Bi$_2$TeO$_6$ (space group Ccce, No. 68), at the lattice parameters of Bi$_2$SeO$_6$ by EV93 => mean clamped-ion dielectric constant 5.612, polarization-averaged long-wavelength refractive index 2.369